{"formula": "Sc3CoIn3Ge2", "sg": "P-62m", "case": "(10-10) surface, 18.2 Å film", "xc": "optPBE-vdW", "E_vac − E_F [eV]": 3.89}
{"formula": "Rh2YB2C", "sg": "No. 139", "case": "(100) surface plane, 7.5 Å film", "xc": "HSE06", "E_vac − E_F [eV]": 4.29}
{"formula": "Ni4YSi", "sg": "No. 65", "case": "(110) surface plane, YNi-terminated, with Ni beneath", "xc": "r2SCAN", "E_vac − E_F [eV]": 3.48}
{"formula": "HfTaFe4", "sg": "F-43m", "case": "(100) surface, ending in 2 Fe over Ta", "xc": "r2SCAN", "E_vac − E_F [eV]": 4.06}
{"formula": "SnAuSb2", "sg": "No. 65", "case": "(100) surface plane, 8.8 Å film", "xc": "vdW-DF3-opt2", "E_vac − E_F [eV]": 4.80}
{"formula": "Zn2AuZr", "case": "(110) thin film, about 9 Å thick", "xc": "HSE06", "E_vac − E_F [eV]": 4.25}
{"formula": "AlZr3C", "sg": "No. 63", "case": "(001) surface plane, ZrAl-terminated, with Zr beneath", "xc": "r2SCAN", "E_vac − E_F [eV]": 3.83}
{"formula": "BaPd2P2", "sg": "P4/mmm", "case": "(100) surface, ending in PdP2 over BaPd", "xc": "r2SCAN", "E_vac − E_F [eV]": 5.36}
{"formula": "TaTi4N5", "sg": "No. 87", "case": "(310) surface plane", "xc": "r2SCAN", "E_vac − E_F [eV]": 2.78}
{"formula": "ZnCo", "sg": "No. 20", "case": "(110) surface plane", "xc": "r2SCAN", "E_vac − E_F [eV]": 4.28}
{"formula": "Co2BeSi", "sg": "Fm-3m", "case": "(331) surface", "xc": "r2SCAN", "E_vac − E_F [eV]": 4.75}
{"formula": "Ni5O12As2", "sg": "No. 12", "case": "(010) surface plane, Ni2O4-terminated, with NiO4As2 beneath", "xc": "r2SCAN", "E_vac − E_F [eV]": 4.84}
{"formula": "Cu7LaO12", "sg": "No. 204", "case": "(100) surface plane, terminated by half a layer of O, with LaCu3O4 beneath", "xc": "r2SCAN", "E_vac − E_F [eV]": 5.77}
{"formula": "Be3SiB2", "sg": "Pnma", "case": "(011) surface", "xc": "r2SCAN", "E_vac − E_F [eV]": 3.93}
{"formula": "Ta2MoFe", "sg": "Fm-3m", "case": "(110) surface, 4.4 Å film", "xc": "MGGAC", "E_vac − E_F [eV]": 4.56}
{"formula": "ordered TiGe0.25Si0.75", "sg": "No. 11", "case": "(100) surface plane, terminated by 2 Ti, with GeSi beneath", "xc": "r2SCAN", "E_vac − E_F [eV]": 3.94}
{"formula": "LaPd4In2", "sg": "I4/mmm", "case": "(001) surface, ending in LaPd4 over 2 In", "xc": "r2SCAN", "E_vac − E_F [eV]": 3.93}
{"formula": "Au3Mn", "case": "(100) thin film, about 8 Å thick, with Cu for the outermost Au", "xc": "HSE12s", "E_vac − E_F [eV]": 3.61}
{"formula": "ordered Sr0.5Ca1.5Sn", "sg": "No. 26", "case": "(011) surface plane, Ca-terminated, with Sn and Ca beneath", "xc": "r2SCAN", "E_vac − E_F [eV]": 2.90}
{"formula": "LaBa8", "sg": "No. 139", "case": "(411) surface plane", "xc": "r2SCAN", "E_vac − E_F [eV]": 2.43}
{"formula": "TiWCu", "sg": "P4/nmm", "case": "(001) surface, ending in Cu over Cu", "xc": "r2SCAN", "E_vac − E_F [eV]": 3.72}
{"formula": "Ti3RuPd4", "sg": "P4/mmm", "case": "(110) surface, 4.5 Å film", "xc": "PBEsol", "E_vac − E_F [eV]": 4.43}
{"formula": "IrMnCaGe2", "sg": "No. 119", "case": "(100) surface plane, 4.0 Å film", "xc": "PBEsol", "E_vac − E_F [eV]": 3.73}
{"formula": "Y6C2NTe3", "sg": "No. 12", "case": "(010) surface plane, 5.6 Å film", "xc": "LDA", "remark": "doubtful", "E_vac − E_F [eV]": 3.22}